Computed values

When cubic potassium bismuthide (external pressure of 1.5 GPa) is calculated with HSE06@PBE, the calculated lowest direct band-gap energy E_dir is 1.081 eV.